DFT results

1. LaUS3 in Pnma: r2SCAN computed band gap 0.00 eV
2. Pt2Ca4Sr in P21/m: r2SCAN field gradient Vzz (Sr) 3.60 ×10²¹ V/m², field gradient's asymmetry (Sr) 0.77, quadrupole coupling size (Sr) 26.6 MHz, highest NQR line (Sr) 4.21 MHz
3. Al3Zn5Ca2 in Ibam: r2SCAN colour CIELAB (L*) 79, colour CIELAB (a*) -1, colour CIELAB (b*) 3, colour CIELAB (C*) 3
4. Nb2Sr2O7 in Cmc21, mobile holes (h⁺): r2SCAN with spin–orbit coupling Seebeck coefficient at 300 K (doping 1e+18 per cm³) 696 μV/K, Seebeck coefficient at 300 K (doping 1e+19 per cm³) 498 μV/K, Seebeck coefficient at 300 K (doping 1e+20 per cm³) 299 μV/K, Seebeck coefficient at 300 K (doping 1e+21 per cm³) 108 μV/K
5. Ca4Ni3C5 in C2/m, holes: HSE06 with spin–orbit coupling Seebeck coefficient at 900 K (doping 1e+18 per cm³) -16 μV/K, Seebeck coefficient at 900 K (doping 1e+19 per cm³) -16 μV/K, Seebeck coefficient at 900 K (doping 1e+20 per cm³) -15 μV/K, Seebeck coefficient at 900 K (doping 1e+21 per cm³) -7 μV/K
6. Ni3Gd in R-3m: r2SCAN plasma frequency 2.74 eV, rms Fermi velocity 2.43 ×10⁵ m/s, resistivity times mean free path 17.5 ×10⁻¹⁶ Ω m², lowest plasma frequency 2.46 eV, highest plasma frequency 2.87 eV, resistivity times mean free path along best axis 16.8 ×10⁻¹⁶ Ω m²
7. D019 Co3Nb: r2SCAN largest spin moment within a sphere 1.22 μB, best other order less best altermagnet -21 meV per magnetic atom
8. Mo6CeSe6S2 in R-3: PBEsol density 7.20 g/cm³
9. Sn6SbSe3S2 in C2/m: r2SCAN+rVV10 mean interband ε2 from 800 to 2500 nm 23
10. Rh2Ag5F12 in C2/m: HSE06 sizes of the largest moments within atomic spheres (Ag) 0.56 μB
11. BP3N6 in P21/c: r2SCAN electronic permittivity 4.28, ionic permittivity 3.64, refractive index 2.07, birefringence 0.067, reflectance below the gap 0.121, electronic polarisability 11.9 Å³ per formula unit
12. ZnNiGe in P4/nmm: r2SCAN unscreened plasma energy of free electrons 6.17 eV, lowest plasmon 16.12 eV, plasmonic quality −ε1/ε2 at 633 nm 0.04, sunlight absorbed by an opaque piece 39 %, daylight through a 10 nm film 32 %, width of hyperbolic range 0.00 eV
13. GaZn2Ag2 in P4/mbm: r2SCAN colour CIELAB (L*) 93, colour CIELAB (a*) 0.00, colour CIELAB (b*) 2, colour CIELAB (C*) 2
14. Cu2AgRbCl4 in I222: r2SCAN+rVV10 field gradient Vzz (Rb) 1.62 ×10²¹ V/m², field gradient's asymmetry (Rb) 0.19, quadrupole coupling size (Rb) 5.24 MHz, highest NQR line (Rb) 2.64 MHz, field gradient Vzz (Ag) -2.82 ×10²¹ V/m², field gradient's asymmetry (Ag) 0.39
15. YCuOTe in P4/nmm, (102) surface, ending in CuO over Te: r2SCAN filled surface states above valence top 0.51 eV, tensile surface stress averaged over directions 1.0 N/m
16. CeNiSnH in Pnma: r2SCAN shear modulus 46.3 GPa, Young's modulus 116 GPa, Poisson ratio 0.26, density 7.86 g/cm³, hydrostatic bulk modulus 78.2 GPa, universal anisotropy index 0.21
17. Hf3Sc3Hg2PbN5 in P3m1: PBEsol density 11.01 g/cm³, energy above competing phases 61 meV/atom, states at Fermi level 0.49 per eV per atom
18. TiAuSn in P63mc: r2SCAN states at the Fermi level per eV per atom of its element (Ti 3d) 0.67, states at the Fermi level per eV per atom of its element (Au 5d) 0.046, states at the Fermi level per eV per atom of its element (Sn 5s) 0.010, states at the Fermi level per eV per atom of its element (Sn 5p) 0.073
19. C10H10N2O3 in P-1: r2SCAN+rVV10 electrons per atom (filled shells, N 2p) 3.8, band centre from the valence band top (filled shells, N 2p) -6.04 eV
20. Zr3GeO8(0 0 1) surface in I-42m, 2 O termination above 2 Zr, from the bulk band edges: r2SCAN surface electron affinity 3.40 eV
21. GaIn2Fe3O9(0001) surface in P63/mcm: r2SCAN+U surface energy 1.26 J/m2
22. GaNiMgSr in R3m: r2SCAN resistivity times mean free path along worst axis 48.4 ×10⁻¹⁶ Ω m²
23. Ba2Sn3O8 in C2/m: PBEsol+D3 (remark: without LO-TO splitting) top optical phonon 595 cm-1
24. ZnYAsO in P4/nmm, neutral V(Zn), Zn-rich limit: r2SCAN defect formation energy 1.15 eV